Co1 Fe1 In1 Nb1 (F-43m); DFT-r2SCAN; unit-cell volume (16 atoms) 237.4 Å³
Pd5Sn (C2); DFT-HSE06; unit-cell volume (Z = 2) 187.4 Å³; volume per atom 15.62 Å³
Cs1 Cu1 Hg1 S2 (Cm); DFT-r2SCAN; unit-cell volume 260.0 Å³; number of formula units Z 2
Au2 Nb3 (I4/mmm); r2SCAN-L; unit-cell volume 179.2 Å³; number of atoms in the cell 10
SOCl2 (P21/m); PBEsol+D3 (remark: doubtful: it relaxed to a cell whose proportions differ from the given one's by over 8%); unit-cell volume 179.6 Å³; number of formula units Z 2; volume per atom 22.45 Å³
Ag1 Al1 Cu2 (P-6m2); DFT (LDA); unit-cell volume (4 atoms) 53.02 Å³
Ti2CN (Imma); DFT-r2SCAN; unit-cell volume (Z = 8) 313.0 Å³
wurtzite CdS (P63mc); vdW-DF-cx; unit-cell volume (Z = 2) 101.1 Å³